Computed values

Q: What does LDA (VWN) give for beta1-Cu₃Al (+2% equibiaxial strain in (111), other strain components zero)?
A: The density of states N(E) averaged over approximately EF ± 0.2 eV is 0.272 states/eV per atom and the Fermi velocity averaged over the Fermi surface is 11.71 10⁵ m/s.

Q: What does HSE give for TaNbCN in P3̄m1?
A: The density of states N(E) averaged over approximately EF ± 0.2 eV is 0.378 states/eV per atom, the Hill-averaged shear modulus GH is 213.2 GPa, the Hill Young's modulus EH is 523.8 GPa, the elastic stiffness c11 is 564.9 GPa, the elastic stiffness c12 is 149.9 GPa and the elastic stiffness c13 is 192.1 GPa.

Task: estimate the r2SCAN+rVV10 result for Ni₆Zn₂Ge(101̄0) in P6̄2m (t_film = 5.9 Å).
Answer: density of states N(E) averaged over approximately EF ± 0.2 eV 0.896 states/eV per atom

Task: estimate the TASK result for AgInSe₂ in R3m.
Answer: density of states N(E) averaged over approximately EF ± 0.2 eV 0.117 states/eV per atom